Simulation summary

As measured, Ag2CdGeS4 (orthorhombic) has a band gap of 2.32 eV. According to DFT (r2SCAN), Ag2CdGeS4 (I-42m) has a calculated bandgap energy of 0.96 eV.
At the HSE06+D3 level, C5H8Te3 (No. 15) (under an applied pressure of 4 GPa) shows a calculated bandgap energy of 1.03 eV.